compound, theory, remark, result
"rhombohedral Bi2Te3(0001)/tetragonal Bi2O2Se(103) junction, coincidence cell 2", r²SCAN+rVV10, -, W_sep 0.370 J/m2; shortest distance across the interface 3.29 Å; interface dipole -0.000927 eV
hexagonal V2AlC(10-10)/orthorhombic LaAsTe(101) junction, r²SCAN+rVV10, this method failed a lab check: work of separation, W_sep 1.38 J/m2
P4/mmm NbIr(100) on I-42d ZnSiAs2(110), r²SCAN+rVV10, this method failed a lab check: work of separation, W_sep 3.17 J/m2
"cubic BaO(100)/loellingite FeAs2(010) junction, coincidence cell 2", r²SCAN+rVV10, -, W_sep 0.514 J/m2; shortest distance across the interface 3.50 Å; interface dipole -1.81 eV
fcc Cu(100)/monoclinic Ni3Sn4(100) junction, r²SCAN+rVV10, -, W_sep 2.64 J/m2; shortest distance across the interface 2.40 Å; ΔΦ (Cu relative to Ni3Sn4) 0.279 eV
cubic Si(100)/tetragonal SrO2(001) junction, r²SCAN+rVV10, -, W_sep 2.84 J/m2; shortest distance across the interface 1.57 Å; interface dipole -0.209 eV
perovskite GdGaO3(110)/rhombohedral Al2O3(01-12) junction, r²SCAN+rVV10, -, W_sep 2.29 J/m2; shortest distance across the interface 1.78 Å; interface dipole -0.617 eV
cubic BP(110)/trirutile MgTa2O6(100) junction, r²SCAN+rVV10, -, W_sep 2.62 J/m2; shortest distance across the interface 1.49 Å; interface dipole 0.80 eV